Calculated properties

At the r²SCAN level, Sr3LaRhO6 (R-3c) (remark: without LO-TO splitting) shows a top optical phonon of 545 cm-1.
According to HSE06 + SOC, electrons in In3GaO6 (R-3) has a Seebeck coefficient at 900 K (doping 1e+18 per cm³) of -448 μV/K, a Seebeck coefficient at 900 K (doping 1e+19 per cm³) of -255 μV/K and a Seebeck coefficient at 900 K (doping 1e+20 per cm³) of -95 μV/K.
At the r²SCAN level, Co1 Ni1 (Pmmn) shows a nearest neighbours (Co–Co) of 2.43 Å, a nearest neighbours (Ni–Ni) of 2.44 Å and a nearest neighbours (Co–Ni) of 2.45 Å.
According to r²SCAN, Ag4 Au5 Ga1 (P-1) has an elastic constant (C44) of 22.0 GPa, an elastic constant (C55) of 20.2 GPa, an elastic constant (C66) of 14.1 GPa, an elastic constant (C14) of 7.0 GPa, an elastic constant (C15) of 7.9 GPa and an elastic constant (C16) of -4.7 GPa.
According to r²SCAN, TiCuZnIn (Pmmm) has a colour CIELAB (L*) of 70, a colour CIELAB (a*) of 6, a colour CIELAB (b*) of -3 and a colour CIELAB (C*) of 7.
At the r2SCAN shifted to the HSE06 gap level, AcOF (actinium oxyfluoride) (R-3m) shows a refractive index at long wavelengths of 1.79, an electronic permittivity of 3.19, a refractive index at 589 nm of 1.81, a birefringence at long wavelengths of 0.015, a birefringence at 589 nm of 0.016 and a Abbe number of 56.
At the r2SCAN+U level, Al1 Ca4 Mn3 O10 (Pm) shows a mean electron mass of 0.64 m_e.
According to r²SCAN, Ir9 La1 Sc2 (R-3m) has a colour CIELAB (L*) of 85, a colour CIELAB (a*) of -1, a colour CIELAB (b*) of 2 and a colour CIELAB (C*) of 3.
According to r²SCAN, F11 H4 O15 Tm15 (P3m1) (remark: 4f levels left out) has a calculated band gap of 3.6 eV.
At the phonons alone in r2SCAN, at 300 K level, Ni3 Rh1 Y4 (Pmm2) shows a mean free path of electrons at 300 K in r2SCAN, with any correction for spin-orbit coupling of 4.8 nm and a phonon-limited resistivity at 300 K in r2SCAN, with any correction for spin-orbit coupling of 33.98 μΩ cm.
At the r²SCAN level, Cu4 Ga3 Ge1 La2 (P-4m2) shows a mean Bader basin volume (La) of 21.8 Å³, a mean Bader basin volume (Cu) of 16.3 Å³, a mean Bader basin volume (Ga) of 18.0 Å³ and a mean Bader basin volume (Ge) of 19.9 Å³.
According to r2SCAN+rVV10, Ca3 Eu1 O1 Sb2 (I4mm) has a sizes of spin moments (with spin-orbit coupling, Eu) of 6.79 μB and a net spin moment (with spin-orbit coupling) of 6.97 μB per formula unit.
According to r2SCAN with HSE06 band edges, a Cu antisite on the Ga site in As2 Cu1 Ga3 Se2 (P-4m2) (site 1d at 0 0 0.5, in the growth that favours it most) (remark: further charges may be stable) has a formation energy with Fermi level at valence band top (charge 0) of 1.30 eV, a formation energy with Fermi level at valence band top (charge -1) of 1.35 eV and a formation energy with Fermi level at valence band top (charge -2) of 1.55 eV.
At the r2SCAN+rVV10 with HSE06 band edges level, N replacing O in C15H10CdO6 (P2/c) (site 4g at 0.07 0.16 0.97, in equilibrium with the phases into which the crystal would decompose) shows a formation energy with Fermi level in mid gap of 2.63 eV.
According to r²SCAN, Ag3Zn3Ga (P-1) has a states at the Fermi level per eV per atom of its element (Ag 4d) of 0.031, a states at the Fermi level per eV per atom of its element (Zn 3d) of 0.005, a states at the Fermi level per eV per atom of its element (Ga 4s) of 0.065 and a states at the Fermi level per eV per atom of its element (Ga 4p) of 0.30.
At the HSE06 level, Cd1 Mg1 S1 Se2 Zn1 (P1) shows a calculated band gap of 2.6 eV.